First-principles data

Ca3Mg3Ni4O12 (Cmmm) / SevenNet-l3i5 (machine-learned potential) / volume 11.5 Å³ per atom
ScAlCO (P6_3mc) / r2SCAN meta-GGA / Frohlich coupling (hole) 1.1 / Frohlich coupling (electron) 1.0